Computed values

HSE06 gives NaMg(CO₃)₂ (space group R3̄) a computed bandgap of 0.0 eV. HSE06 predicts that AcInPuO₆ (space group P3̄1c) has a computed bandgap of 2.7 eV. evGW0 predicts that NaLi₃TiTeSe₃ (space group Pnma) has a computed bandgap of 3.9 eV. HSE06 gives LiCd2GaSe3S (space group Cc) a computed bandgap of 1.5 eV. HSE06 predicts that Li₂Pb₂NpO₆ (space group P3̄) has a computed bandgap of 3.1 eV. vdW-DF3-opt2 gives C₁₀H₁₀Br₆IN₂P (space group C2/m) (external pressure of 3 GPa) a computed bandgap of 0.3 eV. HSE06 gives Tb₆Br₇ (space group C2/m) (remark: 4f levels left out) a computed bandgap of 0.0 eV. r2SCAN gives Ca2Zn7Ga (space group P-4m2) a computed bandgap of 0.0 eV. DD-RSH-CAM predicts that Na2CdCl4 (space group Cmmm) has a computed bandgap of 7.6 eV. PBEsol gives Zn₂Sc₃InO₈ (space group R3̄m) a computed bandgap of 2.9 eV. HSE03 gives C₆H₆IP (space group P2₁/m) ([010] axis strained by -2.4%, remaining dimensions unchanged) a computed bandgap of 3.3 eV. HSE06 gives Hf4PtPd (space group P4/mmm) (+1.2% uniaxial strain along [001]) a computed bandgap of 0.0 eV. HSE06 gives RbInTe2 (space group I4/mcm) a computed bandgap of 1.9 eV. sX-LDA predicts that Ge₂Si (space group P3̄m1) has a computed bandgap of 0.6 eV. M06-2X gives Sc₂AlN₃ (space group P2₁/m) a computed bandgap of 4.3 eV. r²SCANh predicts that LiMg₅Nb₅O₁₇(SO₄) (space group Cc) has a computed bandgap of 5.2 eV. HSE06 predicts that Rb2LaBiS4 (space group P2/m) has a computed bandgap of 2.7 eV. r2SCAN predicts that Ag₂PtCl₂F₄ (space group C2/m) has a computed bandgap of 1.4 eV. HSE06 predicts that Mg₂PdAl (space group P6₃/mmc) has a computed bandgap of 0.0 eV. HSE06 predicts that BeTe (space group F-43m) (+1% uniaxial strain along [001], other dimensions held) has a computed bandgap of 2.7 eV. Experiment gives unstrained BeTe (zinc blende, F-43m) a band gap of 2.8 eV (300 K, indirect, optical reflection). HSE06 predicts that FeCr2Te4 (space group C2/m) has a computed bandgap of 0.0 eV. HSE06 gives 3R-WS₂ a computed bandgap of 1.5 eV. Experiment gives WS2 (R3m) an optical gap of 2.07 eV (3R). DD-RSH-CAM predicts that Ba₂CuO₂F (space group R3̄m) has a computed bandgap of 5.4 eV. r2SCAN gives Zr4Pd2In5 (space group P2/m) a computed bandgap of 0.0 eV.